AM05 gives substitutional iron on the ruthenium site (Fe_Ru) in Ca2RuNiGe2 (P-4m2, #115) (1 in 4) a density of electronic states g(E) within roughly 0.4 eV on either side of the Fermi level of 0.677 states/eV per atom, a degree of spin polarisation around E_F of 2.05 %, a total spin moment per cell of 1.931 μ_B and a maximum spin magnetic moment on a single atom of 1.859 μ_B.

LDA predicts that Hf6FeSe2 (P-62m, #189) has a density of electronic states g(E) within roughly 0.4 eV on either side of the Fermi level of 0.706 states/eV per atom.

PBEsol gives S substituting for O (next to 1 Cr, 2 Ni and 1 Zn) in ZnCrNiO4 (Imma) (1 in 16) a density of electronic states g(E) within roughly 0.4 eV on either side of the Fermi level of 0.407 states/eV per atom, a degree of spin polarisation around E_F of 85.72 %, a total spin moment per cell of 16 μ_B and a maximum spin magnetic moment on a single atom of 2.327 μ_B.

r²SCAN+rVV10 gives Mn7S3Te4 (Imm2) (on the lattice of Zn7S3Te4) a density of electronic states g(E) within roughly 0.4 eV on either side of the Fermi level of 0.244 states/eV per atom, a degree of spin polarisation around E_F of -48.92 % and a maximum spin magnetic moment on a single atom of 4.494 μ_B.

r²SCAN+SOC gives substitutional antimony on the arsenic site (Sb_As) in Ta4AuC2As (P-6m2, #187) (1 in 4) a density of electronic states g(E) within roughly 0.4 eV on either side of the Fermi level of 0.337 states/eV per atom.

optB86b-vdW gives Cr6CuPt (Pm-3) (1 + 1 superlattice) a density of electronic states g(E) within roughly 0.4 eV on either side of the Fermi level of 1.232 states/eV per atom.

PBEsol predicts that a neutral Sn-on-Ag antisite (site 1 of 7) in AuAg12Sn3 (Amm2) (32-atom cell) has a density of electronic states g(E) within roughly 0.4 eV on either side of the Fermi level of 0.273 states/eV per atom.

r²SCAN predicts that WSn4S8Se2 (P3m1) has a density of electronic states g(E) within roughly 0.4 eV on either side of the Fermi level of 0.143 states/eV per atom.

WC gives RuSn (Pm-3m, #221) (remark: doubtful) a density of electronic states g(E) within roughly 0.4 eV on either side of the Fermi level of 0.437 states/eV per atom.

SG4 gives Mo2Ta2S5Se3 (P3m1) (at 3 GPa) a density of electronic states g(E) within roughly 0.4 eV on either side of the Fermi level of 0.455 states/eV per atom.

HISS gives NbPtGe (P-6m2) a density of electronic states g(E) within roughly 0.4 eV on either side of the Fermi level of 0.480 states/eV per atom.

PBEsol predicts that Ti2CuAl3 (P63/mmc) has a density of electronic states g(E) within roughly 0.4 eV on either side of the Fermi level of 0.817 states/eV per atom, a degree of spin polarisation around E_F of -4.91 % and a maximum spin magnetic moment on a single atom of 0.209 μ_B.